First-principles data

| crystal | symmetry | system | theory | remark | result |
|---|---|---|---|---|---|
| Ti₃MoCu₂ | P3̄m1 | - | LDA | - | N(E) within ~0.2 eV of EF 1.113 states/eV per atom |
| TaNb2MoCo2 | Fmm2 | - | r²SCAN | - | cell volume per atom 15.0 Å³ per atom |
| SmMg₂H₇ (101) | P4₁2₁2 | terminated by 3 H, with H beneath, from the bulk band edges | r²SCAN | 4f levels left out | conduction band minimum below the vacuum level 2.79 eV |
| Ag₂B₂SeTe₃ | C2 | +3% isotropic strain within the (001) plane | PET-OMat-S (machine-learned potential) | - | elastic strain energy 9.308 meV atom⁻¹; mean biaxial stress (tension positive) 2.173 GPa |
| Cs2Ni3S4 | Fmmm | at 600 K | r²SCAN | - | lattice contribution to the thermal conductivity parallel to a 2.0 W/mK; b-axis lattice thermal conductivity 1.8 W/mK; lattice part of the thermal conductivity along c 0.23 W/mK |
| In4P2AsSb | I-4 | - | SOGGA | doubtful: the gap is so narrow that the bands may be crossed or inverted | calculated band gap 0.06 eV |
| SiSn | Imm2 | at 2 GPa | GFN1-xTB (tight binding) | - | cell volume per atom 27.7 Å³ per atom |
| CoIr₆Zn | C2/m | - | r²SCAN | - | shear modulus μ 159 GPa; elastic modulus (E) 408 GPa; negative ratio of transverse to axial strain 0.28; mass density 19.3 g/cm^3; bulk modulus under hydrostatic loading 311 GPa; Ranganathan–Ostoja-Starzewski anisotropy index 0.30 |
| a-TiO₂ on monolayer WSe₂ | - | - | r2SCAN with hybrid band edges | a learned potential made the glass; this method failed its lab check | conduction-edge offset (TiO₂ relative to WSe₂) -0.404 eV; valence-edge offset (hole barrier) 3.302 eV |
| BiScRuO₆ | P3̄1c | - | r²SCAN | - | K0 122 GPa |
| ordered In₀.₂Al₀.₈As (102̄) | P2₁ | - | r2SCAN+rVV10 | - | surface formation energy 0.85 J/m^2 |
| AgLiCdSiSe2S2 | P1 | - | mBJ | - | threshold energy for strong absorption (10 per micrometer) 3.645 eV; reflectance at 589 nm 16.33 %; 589 nm refractive index 2.356; optical extinction coefficient at a wavelength of 589 nm 0.000; 193 nm refractive index 2.215; optical extinction coefficient at a wavelength of 193 nm 1.231 |